Simulation summary

DFT (PBEsol) run on CdSnO3 in R3c finished: conventional cell volume (hexagonal axes, Z = 6) = 372.5 Å³
r2SCAN meta-GGA run on Zr3Cr4Ge4 in I4/mmm finished: conventional cell volume (22 atoms) = 372.7 Å³
PET-MAD-S 1.6+D3(BJ) (machine-learned potential) run on CaMgSi2P4 in I-4 finished: conventional cell volume (16 atoms) = 335.5 Å³
rev-vdW-DF2 run on B2 ScAg in Pm-3m finished: conventional cell volume = 39.75 Å³, number of atoms in the cell = 2
r2SCAN+rVV10 run on CdZn5Se6 in P3m1 finished: conventional cell volume (12 atoms) = 280.4 Å³
r2SCAN+rVV10 run on tribarium silicate in I4/mcm finished: conventional cell volume = 591.5 Å³, number of atoms in the cell = 36, volume per atom = 16.43 Å³
DFT (PBE) run on A15 Nb3In finished: conventional cell volume (8 atoms) = 150.5 Å³
HISS run on Bi6GeTe3Se2 in C2/m finished: conventional cell volume = 715.0 Å³, number of formula units Z = 2, volume per atom = 29.79 Å³
DFT-LDA run on wurtzite InSb in P63mc finished: conventional cell volume (4 atoms) = 135.0 Å³
r2SCAN+U run on Rb2Ni2(SO4)3 langbeinite finished: conventional cell volume = 982.7 Å³, number of formula units Z = 4
r2SCAN meta-GGA run on TiPd2 in I4/mmm finished: conventional cell volume (Z = 2) = 91.36 Å³
PET-OMAD-S (machine-learned potential) run on trigonal tellurium in P3_121 finished: conventional cell volume = 95.48 Å³, number of atoms in the cell = 3, volume per atom = 31.83 Å³
DFT (PBE) run on NaLiTaNbO6 in R3 finished: conventional cell volume (hexagonal axes) = 375.3 Å³, number of formula units Z = 3
r2SCAN+rVV10 run on Ca4AlN in Cmcm finished: conventional cell volume (24 atoms) = 622.1 Å³
r2SCAN meta-GGA run on MgPd2Cu in Fm-3m finished: conventional cell volume = 227.5 Å³, number of atoms in the cell = 16, volume per atom = 14.22 Å³
SevenNet-0 (machine-learned potential) run on CrWCo10 in Cm finished: conventional cell volume (24 atoms) = 268.1 Å³